formula, space group, method, result
SnTa2Te4, P21/c, r²SCAN+rVV10, elastic constant C46 1.9 GPa
Sc₂CrMn₃, C2, DFT-r2SCAN, elastic constant C46 11.0 GPa
HfZn₂Ga₅, C2/m, DFT-r2SCAN, elastic constant C46 -17.0 GPa
Mg5PdIn4, P4/mmm, DFT-r2SCAN, elastic constant C11 78.4 GPa; elastic constant C12 35.2 GPa; elastic constant C13 47.0 GPa; elastic constant C33 63.9 GPa; elastic constant C44 16.3 GPa; elastic constant C66 32.0 GPa